## BiVO4 (Pbcn)
r²SCAN results
conventional cell volume (Z = 4): 319.2 Å³
volume per atom: 13.30 Å³

## Rb3Np4O13 (Cmcm)
r²SCAN results
cell volume: 1244 Å³
number of formula units Z: 4

## monoclinic KClO3
BEEF-vdW results
unit-cell volume (10 atoms): 190.4 Å³

## MgSc2C2 (P-3m1)
r²SCAN results
unit cell volume (5 atoms): 67.14 Å³
volume per atom: 13.43 Å³